Calculated properties

Hf₂GeSb₃ [P-4m2, No. 115] / r²SCAN+SOC / electronic density of states near the Fermi level (within about 0.2 eV) 0.307 states/eV per atom
Sc6Zn5Si [Cmmm] / r²SCAN (remark: metallic, and in good metals electrons carry most of the heat) / Pugh's ratio B/G 1.74 / compressional wave velocity 5.63 km/s / transverse sound velocity 3.21 km/s / mean acoustic wave velocity 3.57 km/s / characteristic Debye temperature Θ 404 K / minimum lattice thermal conductivity 0.97 W m-1 K-1